Simulation summary

Within r2SCAN, the interface between a-Hf$_{0.9}$Lu$_{0.1}$O$_{1.95}$ and ML MoTe$_2$ (remark: a learned potential made the glass; this method failed its lab check) is found to have an insulator density of 9.032 g/cc and an insulator ε$_∞$ of 4.056.